1. largely disordered LuTc on amorphous HfO2 with 2 O/nm² between them: r2SCAN with HSE06 band edges (remark: a learned potential made the glass; doubtful) Schottky barrier Φ_p 4.579 eV
2. V3Co on amorphous HfO2: r2SCAN with HSE06 band edges (remark: a learned potential made the glass; doubtful) Schottky barrier Φ_p 4.066 eV